First-principles data

When ML ZrSe2 in contact with TaN(100) is calculated with r2SCAN+rVV10, the interfacial separation d_int is 2.66 Å, the work function Φ of the contact is 3.15 eV and the sheet-induced vacuum level shift is 1.84 eV.
When MgIr2Ga2 in P4/mbm is calculated with r2SCAN, the 5d-projected electron count per Ir site in the occupied bands is 8.2, the barycentre of the filled part of the Ir 5d band referenced to the Fermi energy is -2.95 eV, the 4s-projected electron count per Ga site in the occupied bands is 1.1, the barycentre of the filled part of the Ga 4s band referenced to the Fermi energy is -7.71 eV, the 4p-projected electron count per Ga site in the occupied bands is 2.4 and the barycentre of the filled part of the Ga 4p band referenced to the Fermi energy is -4.34 eV.
We ran PBEsol on PtPdSn in C2/m, #12 and found that its lowest q = 0 optical phonon frequency ν_opt (minus sign if imaginary) is 49.80 cm^-1.
When Hf5Mn4Cu in P4/mmm, #123 (under uniaxial strain of +2.4% in the [110] direction) is calculated with PBEsol+DMFT, the largest paramagnetic-state d-shell local moment at long times is 0.804 Bohr magnetons, the maximum equal-time d-shell moment is 2.050 Bohr magnetons and the m*/m_band is 1.462.
We ran r2SCAN on Ba2LaAuO6 in Fm-3m, #225 (remark: has imaginary modes; without LO-TO splitting) and found that its highest-frequency Γ mode without LO–TO splitting is 703 cm^-1.
We ran r2SCAN+rVV10 on USbTe in P4/nmm, #129 and found that its Drude plasma frequency is 3.68 eV, its RMS Fermi velocity is 4.93 ×10⁵ m/s, its product of resistivity and mean free path is 30.1 ×10⁻¹⁶ Ω m², its plasma frequency along the direction where it is lowest is 0.55 eV, its max. plasma freq. is 4.49 eV and its best-axis ρλ is 20.9 ×10⁻¹⁶ Ω m².
We ran HSE06 on N on O's site in BaAl2(P2O7)2 in P-1 (site 2i at 0.32 0.37 0.24) and found that its (0/-1) defect level above the top of the valence band is 3.12 eV and its (0/-1) defect level below the bottom of the conduction band is 4.35 eV.
When BeZnGe2Sb4 in I-42m, #121 is calculated with r2SCAN, the total magnetic moment per atom is 0.00 μB/atom.
When HfCoCuSn in F-43m, #216 is calculated with HSE06, the calculated bandgap energy is 0.00 eV.
We ran r2SCAN on RbYTl2Cl6 in R3, #146 and found that its lattice constant a is 7.871 Å and its length of lattice vector c is 19.43 Å.
When C12H10CrO3S in P21 is calculated with r2SCAN+rVV10, the magnitude of the S quadrupole coupling constant is 47.0 MHz and the highest nuclear quadrupole resonance frequency of sulfur is 24.9 MHz.
We ran r2SCAN on crystalline Cr3Pt/a-Al2O3, with 7 O/nm² at the interface (remark: a learned potential made the glass) and found that its vacuum work function of the separated metal slab is 5.259 eV and its W_sep (unrelaxed) is 1.555 J m-2.
We ran r2SCAN+U on Pb4Fe2Cr3Sb3O16 in Cm, #8 and found that its atomic volume is 15.0 Å³/atom.
We ran r2SCAN+SOC on BaCo4B4 in P42/n, #86 and found that its spin magnetisation is 0.24 T.
We ran r2SCAN on Dy3Ag4Sn4 in Immm, #71 and found that its principal component of the electric field gradient at the silver site is -3.09 ×10²¹ V/m² and its quadrupole asymmetry parameter for silver is 0.32.
We ran r2SCAN on the (Al_C + P_C) complex in cubic diamond (C) and found that its (+2/+1) defect level above the top of the valence band is -0.19 eV, its (+1/0) defect level above the top of the valence band is 0.35 eV and its (0/-2) defect level above the top of the valence band is 4.64 eV.
We ran GW (G0W0 from HSE06) on GaSiTe3 in P-31m (start: HSE06) and found that its calculated bandgap energy is 0.53 eV.
We ran r2SCAN+rVV10 on Cs3Sm3NpS8 in R-3m, #166 (remark: 4f levels left out) and found that its energy above the convex hull is 0.0 meV/atom, its crystal density is 4.71 g/cm³ and its net non-4f magnetic moment is 0.00 μB per formula unit.
When SrCuGa2Si in Imm2, #44 is calculated with r2SCAN, the ρλ figure of merit along the worst transport axis is 34.4 ×10⁻¹⁶ Ω m².
When Hf4AgIn in Cmmm, #65 is calculated with r2SCAN (remark: metallic, and in good metals electrons carry most of the heat), the B/G ratio is 2.50, the speed of sound (longitudinal) is 3.63 km/s, the transverse elastic wave velocity v_t is 1.85 km/s, the Debye velocity is 2.07 km/s, the Θ_D is 223 K and the κ_ph,min is 0.53 W/m-K.
When PuOBr in P4/nmm, #129 is calculated with r2SCAN, the heat of formation is -2.92 eV atom⁻¹. As measured, it has a formation enthalpy of -212.4 kcal/mol (298 K).
We ran r2SCAN on La3Ni2Ge4 in C2/m and found that its ρλ figure of merit along the worst transport axis is 55.3 ×10⁻¹⁶ Ω m².
When Ga2SbP in I-42d, #122 is calculated with derived from a search for surface states (r2SCAN+rVV10) (remark: may differ on a face or cut of like energy), the surface band gap as a percentage of the bulk gap at the semi-local level is 74 %.
We ran r2SCAN on Y2PdCuAl4 in Amm2, #38 and found that its ρλ figure of merit along the worst transport axis is 47.3 ×10⁻¹⁶ Ω m².
When NaAgBaCrV2O8 in P3m1, #156 is calculated with PBEsol (remark: doubtful), the heat of formation is -2.19 eV atom⁻¹.
When ScNiZn in Pnma, #62 is calculated with r2SCAN, the hyperbolic spectral bandwidth Δ(ħω) is 0.00 eV and the average interband ε₂ between 800 and 2500 nm is 46.
When MgLa2CoC in P4/mmm, #123 (pressure: 8 GPa) is calculated with PBEsol+DMFT, the largest paramagnetic-state d-shell local moment at long times is 0.168 Bohr magnetons, the maximum equal-time d-shell moment is 1.501 Bohr magnetons and the m*/m_band is 1.157.
We ran r2SCAN+rVV10 on the (10-11) surface of W7Co6 in R-3m (4.1 Å film) and found that its work function φ is 4.67 eV.
When Sc2FePd in P4/mmm, #123 is calculated with r2SCAN, the mean net atomic charge of Sc from Bader analysis is 1.45 e, the mean net atomic charge of Fe from Bader analysis is -1.38 e and the mean net atomic charge of Pd from Bader analysis is -1.52 e.
We ran r2SCAN on MoPd2Ge3 in Pmc21 and found that its mean Bader atomic volume of molybdenum is 15.1 Å³, its mean Bader atomic volume of palladium is 17.0 Å³ and its mean Bader atomic volume of germanium is 15.2 Å³.
When InAlTe3 in Cc is calculated with r2SCAN and r2SCAN+rVV10 (remark: signs depend on the cell's orientation), the EO coefficient r33 is 17.0 pm/V, the EO coefficient r11 is -5.84 pm/V, the EO coefficient r62 is 4.48 pm/V, the EO coefficient r21 is 4.29 pm/V, the EO coefficient r23 is -3.86 pm/V and the EO coefficient r42 is -3.80 pm/V.
When the PbSnS2 (10-10) surface in P-3m1, #164 (4.7 Å thick) is calculated with r2SCAN, the calculated bandgap energy is 0.99 eV. In experiments on bulk PbSnS2 (Pnma), the optical gap is 1.05 eV.